{"formula": "Ca2PtCuAl4", "sg": "Amm2", "xc": "DFT-r2SCAN", "L* value": 76, "colour parameter a*": 2, "CIELAB yellow-blue coordinate b*": -2, "C* (CIELAB color)": 3}